Calculated properties

Q: What does DFT-HSE06 give for magnesium replacing gallium paired with a vacant nitrogen site in wurtzite gallium nitride in P63mc?
A: The metastable (+/2+) level relative to the valence band maximum is 0.81 eV, the metastable (+/2+) level's depth below the conduction band minimum is 2.38 eV, the metastable (0/+) level relative to the valence band maximum is 0.77 eV and the metastable donor ionization energy (0/+) is 2.43 eV.